First-principles data

Compound, Space group, Theory, Density of states at the Fermi level [per eV per atom]
Hf2RhPt5, "Pbam, No. 55", DFT-r2SCAN, 0.44
Ba2LaZrO6, "C2/m, No. 12", DFT-r2SCAN, 0.66
YSc2S2, "R-3m, No. 166", DFT-r2SCAN, 0.78
La4Pt3Ga, Pmm2, DFT-r2SCAN, 0.74
Hf2PdZnGe2, "Pmc21, No. 26", DFT-r2SCAN, 0.59
Y3InC3, "Pmma, No. 51", DFT-r2SCAN, 0.28
EuRh2Ge2, I4/mmm, DFT-r2SCAN, 0.49
Mg4PdGa2, "Cmmm, No. 65", DFT-r2SCAN, 0.26
La4Rh2Ag, Cc, DFT-r2SCAN, 0.83
YPd5Al7, "Imm2, No. 44", DFT-r2SCAN, 0.33
La2MnScSe6, P21/c, r2SCAN+rVV10, 0.034
Y3TiBi5, P63/mcm, r2SCAN+rVV10, 0.35
TaNb6Al, "Pm-3, No. 200", DFT-r2SCAN, 0.86
Y2Co12Si7, "P-6, No. 174", DFT-r2SCAN, 0.57
SrMg3Ag, P21/m, DFT-r2SCAN, 0.52
UAl3C3, "P63/mmc, No. 194", DFT-r2SCAN, 0.18
PtHg2, "P4/mmm, No. 123", DFT-r2SCAN, 0.30
Ca6Sb2ON, "Fm-3m, No. 225", DFT-r2SCAN, 0.22
NaEuB12, "Fm-3m, No. 225", DFT-r2SCAN, 0.13
TiFe4Al3, "P4/mmm, No. 123", DFT-r2SCAN, 0.43
Sc3Au2In, P-3m1, DFT-r2SCAN, 0.64
ZrIrAl, "Amm2, No. 38", DFT-r2SCAN, 0.62
Ti5Ge3N, "P63/mcm, No. 193", DFT-r2SCAN, 0.51
Ti6AgSb2, "P-62m, No. 189", DFT-r2SCAN, 0.76